First-principles data

r2SCAN shifted to the HSE06 gap run on orthorhombic Li1 O1 Rb1 (space group Pnma) finished: refractive index at 589 nm for light polarized along a = 1.72, refractive index for 589 nm light polarised parallel to the b-axis = 1.67, refractive index at 589 nm for light polarized along c = 1.79
DFT-r2SCAN run on rhombohedral B3 H12 K1 Zn1 (space group R3) finished: c_V(298 K) = 1.25 J/g·K
DFT-r2SCAN run on orthorhombic Ga1 Ni1 Tm1 (space group Pnma) finished: L* = 79, CIELAB red-green coordinate a* = 1, yellowness (b*) = 8, C* value in CIELAB color space = 8
r2SCAN+rVV10 run on P42/mnm SnO2(110) on P-4m2 Ga2AsP(100) [zincblende (110)] finished: ideal work of separation = 1.47 J/m2, shortest distance across the interface = 1.67 Å, interface dipole Δ = 0.96 eV
r2SCAN with HSE06 band edges run on ZrOS (space group P213), Cl on O's site, in the growth that favours it most finished: defect formation energy E^f for a mid-gap Fermi level = 1.46 eV
SOGGA11 run on trigonal Al3 Cu1 Ni1 Pt1 (space group P3m1), +2.4% uniaxial deformation along [1-100] finished: cell volume per atom = 13.8 Å³/atom
DFT-r2SCAN run on Ni2CoSe4 (space group C2/m) finished: magnetic moment = 0.00 μ_B/atom
r2SCAN+rVV10 run on tetragonal Ag1 Bi8 Cu7 O8 S8 (space group P-4m2) finished: cell volume per atom = 16.1 Å³/atom